Computed values

Crystal, Space group, Theory, Result
CsNbTeO6, P312, r2SCAN+rVV10, unit cell volume 161.5 Å³; number of atoms in the cell 9
Ag3 Ge2 Hg2 K1 S8, P4̄, r2SCAN meta-GGA, volume of the unit cell (Z = 1) 386.9 Å³
Nb-Hg compound Nb₃Hg, Pm3̄n, r2SCAN meta-GGA, unit cell volume (8 atoms) 147.1 Å³
Cs2AgBiF6, Fm-3m, AM05, unit-cell volume (Z = 4) 830.9 Å³